According to LDA, Zr3Ti3Sn2Si (P-62m) has a unit cell volume of 168.7 Å³ and a number of formula units Z of 1.

At the r2SCAN level, LuYO₃ (#155) shows a unit cell volume (hexagonal axes, Z = 6) of 424.0 Å³.

According to PBE, Ir₃Ba₄Ge₅ (#146) has a unit cell volume (hexagonal axes, 36 atoms) of 963.7 Å³.

At the HSE12s level, In3AlAsSb3 (P3m1) shows a cell volume of 254.6 Å³, a number of atoms in the cell of 8 and a volume per atom of 31.83 Å³.

According to PET-OMat-S (machine-learned potential), BaCu2S2 (I4/mmm) has a volume of the conventional unit cell (Z = 2) of 193.7 Å³ and a volume per atom of 19.37 Å³.

According to r2SCAN, Al₂VF₄ (#139) has a volume of the conventional unit cell (Z = 2) of 245.8 Å³.

At the r²SCAN+rVV10 level, Sn₂NaS (#166) shows a unit cell volume (hexagonal axes, Z = 6) of 725.0 Å³.

According to PBEsol, BeCaPH (#156) has a unit-cell volume of 52.40 Å³ and a number of atoms in the cell of 4.

According to PET-OMat-S (machine-learned potential), Ga₃NPSb (#156) has a unit cell volume (Z = 1) of 121.6 Å³ and a volume per atom of 20.27 Å³.

According to rVV10, PtSn₂S₃Se₃ (#8) has a volume of the unit cell of 426.1 Å³, a number of atoms in the cell of 18 and a volume per atom of 23.67 Å³.

According to PET-OMat-S (machine-learned potential), CuLaOTe (#129) has a volume of the unit cell (8 atoms) of 164.8 Å³.

According to PBE+D3(BJ), ordered Hf₀.₅Zr₀.₅BrCl₃ (#1) has a unit cell volume (10 atoms) of 287.7 Å³.